Calculated properties

Crystal & Symmetry & Case & Theory & B$_{0}$ [GPa] \\
\hline
CsRbAgCuTe2 & P3m1 & 1 + 1 superlattice & PET-MAD-S 1.6 (machine-learned potential) & 27 \\
YScNi2Al & Imm2 & - & r2SCAN meta-GGA & 105 \\
Al$_{3}$LaPt & I4mm & - & r2SCAN meta-GGA & 98 \\
AlBCu$_{2}$S$_{4}$ & I-4 & - & r2SCAN meta-GGA & 103 \\
As$_{4}$Mn$_{4}$Tl$_{3}$ & I4/mmm & - & r2SCAN meta-GGA & 31 \\
Co$_{2}$NbNi & P4/mmm & - & r2SCAN meta-GGA & 234 \\
HfN$_{4}$Ti$_{2}$Zr & Pmm2 & - & SevenNet-l3i5 (machine-learned potential) & 276 \\
MnRh2Ir5 & I4/mmm & - & r2SCAN meta-GGA & 305 \\
Cu$_{4}$Ti$_{3}$ & I4/mmm & - & r2SCAN meta-GGA & 149 \\
CdCl$_{2}$H$_{2}$MgO$_{2}$ & P3m1 & - & DFT (PBEsol) & 42 \\
antiperovskite Mn3PdN & Pm-3m & - & r2SCAN meta-GGA & 136 \\
Cu$_{2}$Se$_{3}$Si & Cmc2$_{1}$ & - & DFT (PBEsol) & 75 \\
RuCu5 & R32 & - & PET-OMAD-S (machine-learned potential) & 180 \\
Cu$_{7}$Hg$_{3}$ & C2/m & - & PET-MAD-S 1.6 (machine-learned potential) & 113 \\
LaSSn & P4/nmm & - & r²SCAN+rVV10 & 71 \\
Pd$_{3}$Ta & Pmmn & - & HSE06 hybrid DFT & 225 \\